First-principles data

La₃Co₄Si₄I [I4̄m2, no. 119] by r²SCAN → unit cell volume (Z = 2) 495.6 Å³
ordered Ta₀.₅Nb₀.₅P₂ [Cm, no. 8] by PBE → unit cell volume (12 atoms) 193.0 Å³
Hf₂Te₃ [R3̄, no. 148] by r²SCAN → unit cell volume (hexagonal axes, 30 atoms) 843.0 Å³
CH4N2Se [Pmc21] by LDA → unit cell volume 344.8 Å³, number of atoms in the cell 32
Cd₂ZnSe₃ [P3m1, no. 156] by r²SCAN+rVV10 → unit cell volume 158.0 Å³, number of atoms in the cell 6
Sr₂HfPbO₆ [P4/mmm, no. 123] by SevenNet-l3i5+D3(BJ) (machine-learned potential) → unit cell volume (Z = 1) 146.7 Å³, volume per atom 14.67 Å³
Pd₃AgHg₃ [C2/m, no. 12] by PBEsol → unit cell volume (28 atoms) 478.2 Å³
K₃ScCl₆ [Fm3̄m, no. 225] by SCAN → unit cell volume (40 atoms) 1242 Å³